Simulation summary

When Cs2Li2TiS4 (space group P42/mcm) is calculated with r2SCAN+rVV10, the shear modulus μ is 14.5 GPa, the Young's modulus of elasticity is 36.2 GPa, the Poisson ratio is 0.24, the ρ_calc is 3.16 g/cc, the K is 23.4 GPa and the universal anisotropy factor AU is 0.21.